compound & space group & theory & result \\
\hline
Ba$_3$Ta$_2$O$_8$ & R-3m & MACE-MPA-0 (machine-learned potential) & volume of the unit cell (hexagonal axes) 718.4 Å³; number of formula units Z 3 \\
SrPbHf$_2$O$_6$ & Imm2 & r2SCAN meta-GGA & volume of the unit cell 274.0 Å³; number of atoms in the cell 20 \\